First-principles data

At the r2SCAN level, Ti₂NiIrCu₂Al₂ [P-4m2, tetragonal] shows an E_hull of 17 meV atom⁻¹, a cohesive energy of 5.12 eV per atom, a density of states at the Fermi energy of 0.64 per eV per atom, a Sommerfeld parameter γ from the bare DOS at E_F of 12.00 mJ/(mol K²), a volumetric mass density of 8.16 g/cm3 and an energy of formation including the spin-orbit interaction of -0.600 eV per atom.
At the r2SCAN level, TiW3N4 [Pm-3m] shows an E_hull of 534 meV atom⁻¹, a cohesive energy of 6.28 eV per atom, a density of states at the Fermi energy of 0.58 per eV per atom, a Sommerfeld parameter γ from the bare DOS at E_F of 10.88 mJ/(mol K²), a volumetric mass density of 13.64 g/cm3 and an energy of formation including the spin-orbit interaction of -0.290 eV per atom.
According to r2SCAN, Sr₂LaAl₉ [R-3m, rhombohedral] has an E_hull of 41 meV atom⁻¹, a cohesive energy of 3.62 eV per atom, a density of states at the Fermi energy of 0.44 per eV per atom, a Sommerfeld parameter γ from the bare DOS at E_F of 12.6 mJ/(mol K²) and a volumetric mass density of 3.57 g/cm3.
At the r2SCAN level, PdPt₃Ge₂ [Pmc2₁, orthorhombic] shows an E_hull of 35 meV atom⁻¹, a cohesive energy of 5.24 eV per atom, a density of states at the Fermi energy of 0.17 per eV per atom, a Sommerfeld parameter γ from the bare DOS at E_F of 2.40 mJ/(mol K²), a volumetric mass density of 14.9 g/cm3 and an energy of formation including the spin-orbit interaction of -0.390 eV per atom.